Simulation summary

Within r²SCAN, BaRuI6 (P-1, triclinic) is found to have a unit-cell volume of 671.2 Å³ and a number of atoms in the cell of 16.
Within r²SCAN, B1 CaTe is found to have a unit-cell volume (Z = 4) of 260.8 Å³.